DFT results

compound & space group & theory & remark & magnetic moment per formula unit [μB] \\
\hline
ICl & Aem2, No. 39 & r2SCAN+D4 & - & 0.00 \\
Cu$_{2}$ZnSnO$_{4}$ & P-3m1, No. 164 & DFT (PBE) & - & 0.00 \\
Mo$_{3}$VS$_{4}$Se$_{4}$ & P3m1, No. 156 & DFT (PBE) & another spin order may be lower & 0.83 \\
chalcopyrite AgAlS$_{2}$ & I-42d, No. 122 & HSEsol & - & 0.00 \\
PdB & P213 & r2SCAN meta-GGA & - & 0.00 \\
Sc2B3C & Pmm2 & r2SCAN+rVV10 & - & 0.00 \\
Si2AsH7 & Cmc21 & r2SCAN+D4 & - & 0.00 \\
KVW2O9 & Cmm2 & r2SCAN meta-GGA & - & 0.00 \\
Zr5NiZn4 & P4/mmm & r2SCAN meta-GGA & - & 0.00 \\
K2PdTe2 & Immm & DFT (PBE) & - & 0.00 \\
FeCoPt$_{5}$ & R3m, No. 160 & r2SCAN meta-GGA & another spin order may be lower & 6.93 \\
Ta$_{14}$W$_{14}$O$_{76}$Te & R3, No. 146 & r2SCAN+rVV10 & - & 0.00 \\
Ca$_{4}$Mg$_{13}$Al$_{12}$ & I-43m, No. 217 & r2SCAN meta-GGA & - & 0.00 \\
fluorite-type PdH$_{2}$ & - & r2SCAN meta-GGA & - & 0.00 \\
CaMnSi & I4/mmm & r2SCAN meta-GGA & the magnetic order is undecided & 1.30 \\
ZrWSe$_{4}$ & P3, No. 143 & r2SCAN+rVV10 & the magnetic order is undecided & 0.10 \\
LiSrN & P4/mmm, No. 123 & r2SCAN+rVV10 & - & 0.00 \\
VO$_{2}$F & P2$_{1}$/c, No. 14 & r2SCAN+rVV10 & - & 0.00 \\
TmCd$_{3}$ & Pm-3m, No. 221 & PBEsol+U & another spin order may be lower & 1.15 \\
orthorhombic PdS$_{2}$ & Pbca, No. 61 & optB86b-vdW & - & 0.00 \\
K$_{2}$MgCl$_{4}$ & I4/mmm, No. 139 & r2SCAN+rVV10 & - & 0.00 \\
Y$_{4}$CSe & C2/c, No. 15 & r2SCAN meta-GGA & - & 0.00 \\
Lu$_{2}$Ni$_{2}$Al & Immm, No. 71 & r2SCAN+rVV10 & - & 0.00 \\
NaHTe & R3m, No. 160 & rev-vdW-DF2 & - & 0.00 \\